Computed values

Compound & Symmetry & Theory & Result \\
\hline
Mg$_4$NiIr & P4/mmm & r2SCAN meta-GGA & unit-cell volume 99.90 Å³; number of formula units Z 1; volume per atom 16.65 Å³ \\
Zr$_2$Zn$_3$Ga$_3$ & Fmmm & r2SCAN meta-GGA & unit-cell volume 525.4 Å³; number of atoms in the cell 32 \\
Sc$_2$GeSe$_5$ & C2/c & r2SCAN+rVV10 & unit-cell volume 1538 Å³; number of formula units Z 8 \\
wurtzite-derived Zn$_2$PN$_3$ & - & r2SCAN meta-GGA & unit-cell volume 250.6 Å³; number of atoms in the cell 24 \\